hybrid DFT (HSE06) gives Mg4TeSe3 (Pm-3m) (+2% biaxial strain in the (111) plane, other dimensions held) a theoretical direct gap Eg,dir of 1.825 eV, a strain energy of 7.836 meV atom⁻¹ and a mean in-plane stress (negative in compression) of 2.742 GPa.
PET-MAD-S 1.6 (machine-learned potential) gives neutral interstitial H in cubic intermetallic Zr7In (Fm-3m) (supercell of 32 atoms, under indium-rich conditions) a ΔEf of -0.76 eV.
DFT (r2SCAN) predicts that tetragonal intermetallic Ti4CoIn3 (P4/mmm) has a plasma frequency ωp of 2.60 eV, a root-mean-square Fermi velocity of 2.42 ×10⁵ m/s, a figure of merit ρ0λ of 19.6 ×10⁻¹⁶ Ω m², a min. plasma freq. of 1.74 eV, a max. plasma freq. of 2.93 eV and a ρλ product along the best axis of 16.0 ×10⁻¹⁶ Ω m².
DFT (r2SCAN) gives the (100) surface of Co8Ge (I4/mmm) (ending in half a plane of Co2Ge over Co) a directionally averaged tensile surface stress of 2.6 N/m.